DFT results

r2SCAN run on Mg3CdS4 (P-43m) finished: electronic permittivity by r2SCAN = 4.14
r2SCAN run on BiAsO3 (Pna21) finished: electronic permittivity by r2SCAN = 4.88
r2SCAN run on HgSnS3 (P21/m) finished: electronic permittivity by r2SCAN = 7.64